Simulation summary

r2SCAN meta-GGA run on LaPS (Pnma), (100) surface, ending in P over LaS finished: outer atoms move out from slab middle (P) = -0.10 Å
r2SCAN meta-GGA run on ε-Ag3Sn, (001) face, outermost layer 2 Ag, subsurface AgSn finished: outer atoms move out from slab middle (Ag) = -0.26 Å